Crystal  Symmetry  Functional  Density [g/cm³]  Energy above competing phases [meV/atom]  Cohesive energy [eV/atom]  States at Fermi level [per eV per atom]  lab value
trigonal CuS  P-3m1  r²SCAN+rVV10  4.91  192  3.70  0.29  CuS (P63/mmc): cohesive energy = 670.2 kJ/mol (298.15 K, atomisation enthalpy at 298 K); CuS (hexagonal, P63/mmc): density = 4.6 g/cm³ (298 K)